DFT results

When hexagonal Ti2Cr3Si [#194] is calculated with DFT-r2SCAN, the magnetic moment is 0.00 μB/atom. We ran r²SCAN+rVV10 on hexagonal LiAuTe [#186] and found that its theoretical VBM–CBM gap is 0.00 eV. When ThNiSn [F-43m] is calculated with DFT-r2SCAN, the density is 9.63 g/cm3, the decomposition energy (negative if stable) is -107 meV atom⁻¹ and the E_coh is 5.35 eV per atom. We ran phonons alone in PBEsol, at 300 K on beta-NbH and found that its electron mean free path at 300 K is 13.2 nm.